Computed values

DFT (r2SCAN) run on orthorhombic KAg3Zn2 (Cmcm) finished: net magnetic moment μ = 0.00 μB per atom
optPBE-vdW run on HfTi3Al2 (P-3m1), Pb substituting for Al, 1 in 12 (remark: doubtful: it includes the strain energy of another functional's geometry) finished: ΔE_sub = 0.97 eV
AM05 run on orthorhombic Ba2ScO3 (Immm) finished: calculated VBM–CBM gap = 0.00 eV
DFT (r2SCAN) run on rhombohedral Ga4AlInN6 (R3), (11-20)-plane biaxial strain: +2% finished: strain-induced change in total energy = 10.43 meV per atom, average in-plane stress (tensile positive) = 7.077 GPa
DFT (r2SCAN) run on hexagonal Mg4IrPdSi2 (P-6m2) (remark: metallic, and in good metals electrons carry most of the heat) finished: B/G = 1.50, speed of sound (longitudinal) = 5.92 km s⁻¹, transverse wave speed cT = 3.51 km s⁻¹, average acoustic velocity = 3.89 km s⁻¹, θD = 452 K, κ_min = 1.1 W/m-K
r2SCAN+U run on monoclinic Sr3Co2WO9 (C2/m) finished: volume per atom = 12.1 Å³ per atom
r2SCAN+rVV10 run on monoclinic La4P2TeSe (P2/m) finished: ρλ product along the least favorable axis = 30.3 ×10⁻¹⁶ Ω m²
DFT (r2SCAN) run on trigonal SrInGaF6 (P312) finished: energy separation between the two highest valence bands = 2.70 eV
HSEsol run on monoclinic Sr7Ga16CrTe16Se16 (P2) (remark: the magnetic order is undecided) finished: maximum on-site magnetic moment = 3.66 μ_B, Js = 0.03 T
DFT (r2SCAN) run on orthorhombic MgRh5 (Cmmm) finished: electric field gradient (EFG) Vzz at magnesium nuclei = -0.06 ×10²¹ V/m², electric field gradient asymmetry η at the magnesium nucleus = 0.08, magnitude of CQ(Mg) = 0.311 MHz, highest Mg NQR frequency = 0.093 MHz
DFT (r2SCAN) run on tetragonal Sr2AuIn7 (P4mm) finished: volume per atom = 27.6 Å³ per atom
DFT (r2SCAN) run on monoclinic AgRhSe2 (C2/m) finished: electric field gradient (EFG) Vzz at silver nuclei = -10.6 ×10²¹ V/m², electric field gradient asymmetry η at the silver nucleus = 0.96, electric field gradient (EFG) Vzz at rhodium nuclei = 3.93 ×10²¹ V/m², electric field gradient asymmetry η at the rhodium nucleus = 0.04
DFT (r2SCAN) run on orthorhombic Zr2ZnIn3 (Cmmm) finished: spectral reflectance R(λ) at 450 nm = 51 %, spectral reflectance R(λ) at 550 nm = 51 %, spectral reflectance R(λ) at 633 nm = 50 %, spectral reflectance R(λ) at 650 nm = 50 %
DFT (r2SCAN) run on monoclinic Sc6Zr2O (C2/m) finished: g(EF) = 1.09 per eV per atom
DFT (r2SCAN) run on rhombohedral Sc4RhAgGa2 (R-3m) finished: electron occupation of the 4s subshell per gallium atom = 1.3, Ga 4s-band center vs. EF (occupied states) = -6.65 eV, electron occupation of the 4p subshell per gallium atom = 2.8, Ga 4p-band center vs. EF (occupied states) = -2.31 eV
r2SCAN + spin-orbit coupling run on triclinic C5H11Cl2O3V (P-1) finished: valence-band spin splitting = 0.00 meV, spin-splitting coefficient αVB = 0.00 eV Å, spin-orbit-induced spin splitting in the conduction band = 0.00 meV, CB spin-splitting coefficient α = 0.00 eV Å